With r2SCAN, we obtain for rutile manganous fluoride a maximum altermagnetic spin splitting of 0.20 eV, an avg. altermagnetic splitting ΔE_avg of 0.048 eV and a stabilization energy of the best altermagnetic state over the best non-altermagnetic state of 7.4 meV per magnetic atom.
Calculations on K2MoBr6 (space group #128) with r²SCAN+rVV10 yield a maximum altermagnetic spin splitting of 0.04 eV and a stabilization energy of the best altermagnetic state over the best non-altermagnetic state of 2.3 meV per magnetic atom.
With r2SCAN, we obtain for FeS (iron monosulfide) (space group #150) a maximum altermagnetic spin splitting of 0.60 eV, an avg. altermagnetic splitting ΔE_avg of 0.059 eV and a stabilization energy of the best altermagnetic state over the best non-altermagnetic state of 68.0 meV per magnetic atom.